DFT results

B2 ScCd in Pm-3m by PET-OMAD-S (machine-learned potential) → unit cell volume 42.29 Å³, number of atoms in the cell 2
Sc4C3 in R-3m by LDA → unit cell volume (hexagonal axes, 21 atoms) 319.8 Å³, volume per atom 15.23 Å³
Br$_{6}$CuRhTl$_{2}$ in R-3 by r2SCAN+rVV10 → unit cell volume (hexagonal axes) 783.3 Å³, number of formula units Z 3
GeSc$_{2}$SeTe$_{3}$ in R3m by r2SCAN → unit cell volume (hexagonal axes, 21 atoms) 602.1 Å³, volume per atom 28.67 Å³
CdHfO$_{6}$Te in P-31c by r2SCAN → unit cell volume (18 atoms) 234.7 Å³
B$_{2}$GeO$_{4}$ in R-3 by r2SCAN → unit cell volume (hexagonal axes, Z = 6) 450.7 Å³
BaMn2Al9 in P6/mmm by r2SCAN → unit cell volume 224.9 Å³, number of atoms in the cell 12
F$_{8}$MnTi in C2/m by r2SCAN+rVV10 → unit cell volume (20 atoms) 235.4 Å³
FrCsBaSrF6 in F-43m by r2SCAN → unit cell volume (40 atoms) 951.3 Å³
Al$_{4}$Np in Imma by r2SCAN → unit cell volume 380.8 Å³, number of formula units Z 4
GaNi$_{4}$Zn$_{3}$ in Pmma by r2SCAN → unit cell volume 186.6 Å³, number of atoms in the cell 16
CoNiP in P4/nmm by MACE-MPA-0 (machine-learned potential) → unit cell volume (6 atoms) 65.22 Å³